Calculations on MgZrAgAu [F-43m, No. 216] with DFT-r2SCAN yield a cell volume per atom of 19 A^3/atom.
Calculations on TlMn3Br8 [R-3m, No. 166] with r2SCAN+U+rVV10 yield a Mn-projected spin moment magnitude from a calculation with spin-orbit coupling of 4.57 μ_B and a total spin magnetization with SOC of 14.49 μB per formula unit.
Calculations on NaNdS2 [R-3m] (at 300 K) with DFT-r2SCAN yield a median phonon group velocity (heat-carrying modes, κ_max direction) of 1.8 km s⁻¹ and a median lifetime of phonons carrying heat along the best-conducting direction of 6.6 ps.
Calculations on ThCoGaH2 [P6_3/mmc, No. 194] with DFT-PBEsol yield a net magnetization of 0.0 μB per atom.
With rev-vdW-DF2, we obtain for a slab model of the (010) surface of NbW2Mo (about 9 Å thick (on the ordered crystal's own axes), with Ta for the outermost Mo) a density of states within about 0.2 eV of the Fermi energy of 0.718 states/eV per atom.
Calculations on Cs2SnF2I4 [I4/mmm, No. 139] with BEEF-vdW (remark: doubtful) yield a hole effective mass (harmonic mean over directions) of 0.966 m₀.
With DFT-r2SCAN, we obtain for a neutral Se vacancy in Ag3Ga2AlSe6 [I-4] (site 8g at 0.22 0.25 0.79, Se-rich) a formation energy before geometry optimization of 3.63 eV and a net moment change of 0.0 μ_B.
With r2SCAN+rVV10, we obtain for a cubic MgAl2O4(111)/wurtzite-derived Zn2PN3(100) junction an interface separation energy of 2.62 J m-2, a shortest film–substrate distance of 1.82 Å and an interfacial dipole of -1.96 eV.
With r2SCAN+rVV10 shifted to the HSE06 gap, we obtain for Cs2TiI4F2 [C2/m] a refractive index at 589 nm in a direction 53° from the a axis of 1.89, a n (λ = 589 nm, E at 37° to c) of 2.46 and a refractive index n along [010] at λ = 589 nm of 3.00.
Calculations on CaY2Mg6 [P6/mmm, No. 191] with DFT-r2SCAN yield a main component Vzz of the EFG tensor at Ca of -0.35 ×10²¹ V/m², a Ca-site field-gradient asymmetry parameter of 0.00, an absolute value of the nuclear quadrupole coupling constant of calcium of 0.346 MHz, a Ca NQR frequency ν_NQR (highest line) of 0.074 MHz, a main component Vzz of the EFG tensor at Y of -1.59 ×10²¹ V/m² and an Y-site field-gradient asymmetry parameter of 0.00.
Calculations on Pt2Ge3SeTe4 [Imm2] with DFT (LDA) yield a density of states within about 0.2 eV of the Fermi energy of 0.439 states/eV per atom.
With DFT-r2SCAN, we obtain for a hole trapped by its own lattice distortion in AgZnAsO4 [I-4, No. 82] a polaron stabilization energy of 0.72 eV, a level position above the VBM of 1.59 eV, a lattice distortion energy of 0.87 eV and a hopping barrier of 0.36 eV.
Calculations on ZnBe2Se3 [Cc, No. 9] with DFT-r2SCAN yield an rms displacement of Se along the a axis at 298 K of 0.080 Å, a square root of the b-axis mean-square displacement of Se at 298 K of 0.080 Å and a 298 K rms displacement ⟨u_c²⟩^(1/2) of selenium atoms of 0.082 Å.
With DFT-r2SCAN, we obtain for ottemannite Sn2S3 a hole Fröhlich coupling constant of 1.4 and a Fröhlich coupling constant αe of 1.4.
With DFT-r2SCAN, we obtain for a neutral Si vacancy in LaRh2ZnSi [P4/nmm] (30-atom cell) a density of states within about 0.4 eV of the Fermi energy of 0.416 states/eV per atom.
Calculations on C7H5NSSe [P2_1/c, No. 14] with r2SCAN+rVV10 yield a carbon 2p occupation number per atom of 2.7, a band center ε_2p − E_VBM of occupied C states of -5.37 eV, a hydrogen 1s occupation number per atom of 0.7, a band center ε_1s − E_VBM of occupied H states of -6.67 eV, a nitrogen 2p occupation number per atom of 3.6 and a band center ε_2p − E_VBM of occupied N states of -7.32 eV.
Calculations on Li17Ag3Sn6 [P31m] with DFT-r2SCAN yield a C_abs/V of a small sphere in water (400–700 nm) of 17 μm²/μm³ and a C_abs/V of a small sphere in water (700–1350 nm) of 8.9 μm²/μm³.
Calculations on perovskite LuNiO3 [Pnma, No. 62] (+6.75% shear strain between [010] and [100]) with DFT-r2SCAN yield a net magnetization of 0.2 μB per atom.
With DFT-r2SCAN, we obtain for MoRu [C2/m, No. 12] a 4d-projected local density of states at the Fermi level per eV per molybdenum atom of 0.61 and a 4d-projected local density of states at the Fermi level per eV per ruthenium atom of 0.41.
Calculations on K2SrPuO4 [P2/m] with r2SCAN shifted to the HSE06 gap yield a n (λ = 589 nm, E at 41° to c) of 1.76, a refractive index n along [010] at λ = 589 nm of 1.87 and a refractive index at 589 nm in a direction 22° from the a axis of 1.91.
With r2SCAN+rVV10, we obtain for amorphous As50Te50 (remark: a learned potential made the glass) a density of 5.35 g/cm3.
With DFT-r2SCAN, we obtain for Pt2AgB [P-3m1, No. 164] a (ρλ)_avg over directions of 15.09 10⁻¹⁶ Ω m², a basal-plane resistivity scaling figure of merit (ρ0λ) of 17.09 10⁻¹⁶ Ω m², a ρλ along the c-axis of 12.22 10⁻¹⁶ Ω m², a Poisson's ratio (Voigt–Reuss–Hill average) of 0.399, a longitudinal sound velocity vl (polycrystalline) of 3.767 km s⁻¹ and an isotropic aggregate VS of 1.543 km s⁻¹.
With DFT-r2SCAN, we obtain for Zr2Be2Al [P4/mbm, No. 127] a reflectance at a wavelength of 450 nm of 54 %, a reflectance at a wavelength of 550 nm of 56 %, a reflectance at a wavelength of 633 nm of 57 % and a reflectance at a wavelength of 650 nm of 57 %.
Calculations on Fr2MnCl4 [I4/mmm, No. 139] with r2SCAN+U+rVV10 yield a net magnetization of 0.0 μB per atom.